DFT results

Formula, Space group, Theory, Result
Al3Nb4, I4/mmm, DFT (PBEsol), unit cell volume (14 atoms) 238.8 Å³
Ga2Sr, P6/mmm, PET-OMAD-S (machine-learned potential), cell volume V (3 atoms) 75.07 Å³
Hg2Zn2S3O12, C2/c, r2SCAN meta-GGA, conventional cell volume 1029 Å³; number of atoms in the cell 76
TaSiC2, P63mc, PET-OMat-S (machine-learned potential), volume of the conventional unit cell 99.19 Å³; number of formula units Z 2; volume per atom 12.40 Å³
Pb2PO4Cl, P21/c, r2SCAN meta-GGA, cell volume 589.4 Å³; number of formula units Z 4
AlGa2InO6, R3, DFT (PBE), unit cell volume (hexagonal axes) 312.0 Å³; number of formula units Z 3; volume per atom 10.40 Å³
Mo3Gd2O12, Pba2, r2SCAN meta-GGA, cell volume 1163 Å³; number of formula units Z 4
YCuAl, P-62m, DFT (PBEsol), volume of the unit cell (Z = 3) 166.9 Å³; volume per atom 18.55 Å³
W3Ta, Fm-3m, MACE-MPA-0 (machine-learned potential), unit cell volume 264.4 Å³; number of formula units Z 4
InScSe2Te, R3m, PBE+D3(BJ), unit cell volume (hexagonal axes) 393.8 Å³; number of atoms in the cell 15; volume per atom 26.25 Å³
CrY2N3, C2/m, r2SCAN meta-GGA, unit cell volume (12 atoms) 155.9 Å³
Mn6C, P-31m, r2SCAN meta-GGA, volume of the conventional unit cell (Z = 1) 69.08 Å³
Ga5Ge2, R3m, r2SCAN meta-GGA, unit cell volume (hexagonal axes) 968.9 Å³; number of atoms in the cell 42; volume per atom 23.07 Å³
MgCu2SiSe4, I-42m, PET-OMat-S (machine-learned potential), volume of the unit cell 359.6 Å³; number of atoms in the cell 16
HfNi5, F-43m, PET-OMat-S (machine-learned potential), cell volume (24 atoms) 294.7 Å³
AuIrMg2, Fm-3m, r2SCAN meta-GGA, volume of the conventional unit cell 252.8 Å³; number of atoms in the cell 16